Simulation summary

According to r²SCAN, La<sub>2</sub>Pd<sub>4</sub>ZnP<sub>3</sub> [P-4m2] has a Fermi-level density of states of 0.46 per eV per atom. According to r²SCAN, Fe5Sn [P-3m1] has a Fermi-level density of states of 0.56 per eV per atom. According to r²SCAN, Cr<sub>2</sub>Ni<sub>5</sub>Rh<sub>2</sub> [P-1] has a Fermi-level density of states of 1.22 per eV per atom. According to r²SCAN, ScMgIrPt [P4mm] has a Fermi-level density of states of 0.20 per eV per atom.